Simulation summary

formula  space group  system  functional  result  measured
YIr3Zn2 intermetallic  P6/mmm  -  r2SCAN  real part of the relative permittivity at 633 nm -12; Im(ε) at 633 nm 20  -
BiF3  Pnma  at 300 K  r2SCAN  median mean free path of heat-carrying phonons 5.4 nm; median velocity of the phonons responsible for heat conduction 2.0 km s⁻¹; median lifetime of heat-carrying phonons 2.5 ps  -
langasite-type calcium gallogermanate  -  temperature: 300  r2SCAN  κL along c at 300 K (r2SCAN-BTE) 1.50 W/(m·K)  -
MnPt3Al2 intermetallic  Imma  -  r2SCAN  formation energy per atom -0.95 eV/atom  -
Ti2PtNiCu2Al2  P-4m2  -  HSE06  calculated electronic band gap 0.00 eV  -
TiTa2WP4 (titanium tantalum tungsten phosphide)  Pmm2  (103) slab  r2SCAN  surface energy per unit area 2.25 J/m2  -
ordered Ga0.6Al0.4As0.8Sb0.2  R3m  in the Ga3Al2P4Sb lattice  HSE06  calculated lowest direct band-gap energy E_dir 1.091 eV  -
GaAl5N6  P3m1  -3% uniaxial strain along [0001], other dimensions held  PET-OMat-S (machine-learned potential)  ΔE vs. the undeformed cell 13.08 meV atom⁻¹; uniaxial normal stress (compression negative) -13.01 GPa  -
LiO6SbSr3  R-3c  -  r2SCAN  ion-clamped dielectric constant 3.41; vibrational part of the static dielectric constant 10.7; RI 1.85; birefringence 0.021; reflectance in the transparent region below the gap 0.089; optical polarizability 16.5 Å³ per formula unit  -
h-BN  P63/mmc  Sb on B's site  r2SCAN+rVV10 with HSE06 band edges  number of unpaired electrons in the +2 charge state 0.00; number of unpaired electrons in the +1 charge state 1; number of unpaired electrons in the 0 charge state 0.00; number of unpaired electrons in the -2 charge state 0.00  -
CdI2-type hafnium disulphide  -  -  r2SCAN and r2SCAN+rVV10  static εr 25.3  static permittivity = 23.1 (in the basal plane, infrared reflectivity)
PSSc  P4/nmm  -  HSE06  calculated electronic band gap 0.00 eV  -